Computed values

Q: What does HSE06 give for the Al_Sn defect in chalcopyrite zinc tin phosphide (#122)?
A: The transition level ε(0/−1) measured from the VBM is 0.04 eV and the transition level ε(0/−1) measured down from the CBM is 1.63 eV.

Q: What does HSE06 give for the Fe_Mg defect in wurtzite-derived magnesium germanium nitride?
A: The transition level ε(+1/0) measured from the VBM is 1.88 eV and the transition level ε(+1/0) measured down from the CBM is 2.26 eV.

Task: estimate the HSE06 result for the Mn_Cu defect in chalcopyrite-type CuPN2.
Answer: transition level ε(+1/0) measured from the VBM 3.03 eV and transition level ε(+1/0) measured down from the CBM 0.25 eV

Q: What does r2SCAN+rVV10 with HSE06 band edges give for the Te_Sb defect in Na3As-type rubidium antimonide?
A: The transition level ε(+1/0) measured from the VBM is 0.63 eV and the transition level ε(+1/0) measured down from the CBM is 0.02 eV.